Computed values

Within r²SCAN+U, K6Fe2O5 in Cm is found to have a density of states effective mass for electrons of 0.72 mₑ, a N$_C$ (300 K) of 1.5e+19 cm⁻³, an energy offset of the next same-spin conduction band of 0.86 eV, a hole DOS mass m$_{dh}$ of 17 mₑ, a valence-band effective DOS at 300 K of 1.8e+21 cm⁻³ and a splitting between the top valence band and the next same-spin band of 0.01 eV. Si on Zn's site in stannite Cu2ZnSiTe4 in I-42m (in the growth that favours it most) was studied in r²SCAN+rVV10 with HSE06 band edges, where its formation energy in the +2 charge state with the Fermi level at the valence band maximum equals 0.86 eV, its formation energy in the +1 charge state with the Fermi level at the valence band maximum equals 1.09 eV, its formation energy in the 0 charge state with the Fermi level at the valence band maximum equals 1.49 eV, its formation energy in the -1 charge state with the Fermi level at the valence band maximum equals 2.59 eV and its formation energy in the -2 charge state with the Fermi level at the valence band maximum equals 4.16 eV. a BiGaO$_3$(010)/MgB$_9$N(0001) stack was studied in r²SCAN+rVV10 with HSE06 band edges, where its hole barrier from BiGaO$_3$ into MgB$_9$N equals -1.61 eV and its electron barrier from MgB$_9$N into BiGaO$_3$ equals -1.03 eV. V$_2$Ni$_3$Si in P6$_3$/mmc was studied in DFT (r2SCAN), where its bulk elastic modulus equals 216 GPa. Within DFT (r2SCAN), Y$_6$NbO$_{12}$ in R$\bar{3}$ is found to have an EFG V$_{zz}$ (Y) of -8.17 ×10²¹ V/m², an electric field gradient asymmetry η at the yttrium nucleus of 0.22, an EFG V$_{zz}$ (Nb) of 10.1 ×10²¹ V/m², an electric field gradient asymmetry η at the niobium nucleus of 0.35, an absolute value of the nuclear quadrupole coupling constant of niobium of 78.0 MHz and a highest ν$_{NQR}$(Nb) of 12.9 MHz. tetragonal MoO$_2$(001) deposited on LiCl(100) was studied in r²SCAN+rVV10 (remark: this method failed a lab check: work of separation), where its work of separation equals 1.31 J/m². Within DFT-PBEsol, Rb$_2$PbBrI$_3$ in Immm is found to have a V/N of 47.4 Å³/atom. A Ti dopant on a vanadium site (Ti$_{\mathrm{V}}$) in AlVO$_4$ in F$\bar{4}$3m (with 25% titanium) was studied in mBEEF, where its computed largest energy gap near the Fermi level equals 3.346 eV and its computed HOMO-LUMO gap equals 0.000 eV. A N dopant on an O site (NO) in Ca$_2$SiB$_2$O$_7$ in P$\bar{4}$2$_1$m (Wyckoff site 8f, x = 0.08, y = 0.18, z = 0.81, optimal growth conditions for forming this defect) was studied in r²SCAN with HSE06 band edges, where its formation energy in the +2 charge state with the Fermi level at the valence band maximum equals 0.98 eV, its formation energy in the +1 charge state with the Fermi level at the valence band maximum equals 1.60 eV, its formation energy in the 0 charge state with the Fermi level at the valence band maximum equals 2.71 eV and its formation energy in the -1 charge state with the Fermi level at the valence band maximum equals 5.31 eV. Within MACE-MPA-0 (machine-learned potential), a (0 1 0)-oriented surface of ordered BaSn$_{0.5}$Ge$_{0.5}$ in Amm2 (10.3-Å-thick slab) is found to have a surface energy of 0.58 J/m². SrPt$_3$Cu$_2$ in P6/mmm was studied in DFT (r2SCAN), where its average Sr Bader charge equals 1.47 e, its average Pt Bader charge equals -0.62 e and its average Cu Bader charge equals 0.20 e. ordered YSb$_{0.5}$P$_{0.5}$ in R$\bar{3}$m was studied in hybrid DFT (HSE06), where its computed band-gap energy equals 0.00 eV. Within DFT (r2SCAN), cristobalite-type BAsO$_4$ in I$\bar{4}$ is found to have a compressive thermal stress along a per unit temperature rise in a fixed cell at 300 K of 0.85 MPa/K, a b-axis thermal pressure coefficient at 300 K of 0.85 MPa/K and a c-axis thermal pressure coefficient at 300 K of 0.74 MPa/K. Sc$_5$AsSe$_4$ in Immm was studied in DFT (r2SCAN), where its electron-phonon coupling parameter λ$_{ep}$ equals 0.63, its share of the total EPC constant due to the three lowest-frequency phonon branches equals 22 %, its superconducting transition temperature equals 3.1 K, its T$_c$ (anisotropic) equals 3.5 K, its superconducting transition temperature from the McMillan formula equals 3.4 K and its T$_c$^AD equals 3.5 K. ZrTiAg4 in P4/mmm was studied in DFT (r2SCAN), where its E$_{form}$ equals 0.01 eV per atom. Within r²SCAN+rVV10, Ga2TeSeS in Cc is found to have an absolute value of the nuclear quadrupole coupling constant of sulfur of 18.8 MHz and a highest ν$_{NQR}$(S) of 9.40 MHz. Within r²SCAN+rVV10 with the gap of HSE06, with independent particles, chalcopyrite LiGaTe$_2$ (gap: HSE06, wavelength: 248, period: 100, width: 30, height: 190) is found to have a film RI at 248 nm of 2.80 and an imaginary refractive index k of the film at 248 nm of 1.63. ZrTi2N4 in Pnma was studied in DFT (r2SCAN), where its E$_{form}$ equals -1.69 eV per atom. Within SCAN, LaRuSnSi in P21/m is found to have an electronic DOS in a window of about ±0.2 eV centered on the Fermi energy of 0.337 states/eV per atom. Electron transport in ordered Ge$_{0.125}$Si$_{0.875}$ in P$\bar{4}$3m was studied in HSE06 + spin-orbit coupling, where its thermoelectric power at 600 K and a carrier density of 1e+18 cm⁻³ equals -528 μV/K, its thermoelectric power at 600 K and a carrier density of 1e+19 cm⁻³ equals -337 μV/K, its thermoelectric power at 600 K and a carrier density of 1e+20 cm⁻³ equals -181 μV/K and its thermoelectric power at 600 K and a carrier density of 1e+21 cm⁻³ equals -85 μV/K. Within DFT (r2SCAN), BaCu2Ag in R-3m is found to have a plasma frequency of 4.34 eV, a √⟨v_F²⟩ of 6.36 ×10⁵ m/s, a bulk resistivity × electron mean free path of 18.4 ×10⁻¹⁶ Ω m², an ω$_p$,min of 2.76 eV, a largest principal plasma frequency of 4.95 eV and a product of bulk resistivity and mean free path (ρ$_{0λ}$) along the optimal axis of 15.2 ×10⁻¹⁶ Ω m². a WS$_2$/MoTe$_2$ heterobilayer was studied in r²SCAN+rVV10, where its E$_b$ equals 17.4 meV Å⁻², its interlayer spacing equals 3.66 angstrom and its interfacial dipole shift equals 0.0561 eV. MnAlTe4 in P2/m was studied in r²SCAN+rVV10, where its calculated density equals 6.12 g/cm^3. A (1 1 $\bar{1}$)-oriented surface of Cu$_2$ZnSiTe$_3$S in Cm (terminated by Cu over Te, from the bulk band edges) was studied in hybrid DFT (HSE06), where its surface ionization potential equals 5.57 eV.